Calculated properties

Compound, Symmetry, Method, Remark, Result
CoGe2, P42/mnm, PET-OMat-S (machine-learned potential), -, volume of the unit cell (Z = 2) 102.2 Å³
K3MgV2F9, P-3m1, r2SCAN+U, -, volume of the unit cell 204.0 Å³; number of formula units Z 1
AgInZrTe4, P1, r2SCAN+rVV10, -, volume of the unit cell (Z = 8) 1892 Å³
CoMoN2, P63mc, GGA-PBEsol, -, volume of the unit cell 77.11 Å³; number of formula units Z 2
Mg2AgF5, Cmcm, LDA, -, volume of the unit cell (Z = 4) 387.6 Å³
CaSiF6, R-3, r²SCAN, doubtful: it relaxed to a cell whose proportions differ from the given one's by over 8%, volume of the unit cell (hexagonal axes) 316.4 Å³; number of atoms in the cell 24; volume per atom 13.18 Å³
Zr6CrAs2, P-62m, GGA-PBEsol, -, volume of the unit cell 170.9 Å³; number of formula units Z 1
LiGaTiO4, P4122, r²SCAN, -, volume of the unit cell (Z = 4) 281.1 Å³